| Crystal | Space group | Functional | Remark | Result |
|---|---|---|---|---|
| Al5InN6 | C2/m | DFT (PBEsol) | - | volume of the unit cell 217.4 Å³; number of atoms in the cell 24 |
| PtCo2NiB4 (platinum cobalt nickel boride) | No. 6 | r2SCAN meta-GGA | - | volume of the unit cell 68.10 Å³; number of atoms in the cell 8 |
| Al4BP5 | R3m | r²SCAN+SOC | - | volume of the unit cell (hexagonal axes) 565.7 Å³; number of formula units Z 3 |
| S4O11 | No. 4 | r2SCAN meta-GGA | - | volume of the unit cell 464.1 Å³; number of formula units Z 2 |
| germanium difluoride | No. 19 | r²SCAN+rVV10 | - | volume of the unit cell (Z = 4) 183.0 Å³ |
| TiHfSi2O8 | No. 119 | SevenNet-0 (machine-learned potential) | - | volume of the unit cell 252.6 Å³; number of formula units Z 2 |
| L12 Pd3Fe | - | DFT-LDA | - | volume of the unit cell (Z = 1) 54.37 Å³ |
| BiIn4Ag2SbSe4 | No. 21 | DFT-LDA | - | volume of the unit cell 708.5 Å³; number of formula units Z 2 |
| intermetallic Co2PdAl4 | No. 44 | HSE06 hybrid DFT | - | volume of the unit cell 184.7 Å³; number of atoms in the cell 14 |
| zinc-blende CdTe | F-43m | DFT (PBEsol) | doubtful | volume of the unit cell (Z = 4) 271.0 Å³ |
| Zr3Si5C8 | No. 156 | r2SCAN meta-GGA | - | volume of the unit cell (16 atoms) 201.2 Å³; volume per atom 12.58 Å³ |
| intermetallic La2Zn5Sn | No. 63 | r2SCAN meta-GGA | - | volume of the unit cell 690.9 Å³; number of formula units Z 4 |
| SnIn5Sb3Te | No. 1 | GAM | - | volume of the unit cell 395.9 Å³; number of formula units Z 1 |
| Bi2Ca2TeSe3Br2 | No. 8 | PET-OMat-S+D3(BJ) (machine-learned potential) | - | volume of the unit cell (20 atoms) 615.8 Å³; volume per atom 30.79 Å³ |
| ZnNi4O6 (zinc nickel oxide) | No. 63 | r²SCAN+U | - | volume of the unit cell 407.9 Å³; number of atoms in the cell 44; volume per atom 9.270 Å³ |
| Sn2SeTe | R-3m | DFT (PBE) | - | volume of the unit cell (hexagonal axes) 367.8 Å³; number of atoms in the cell 12 |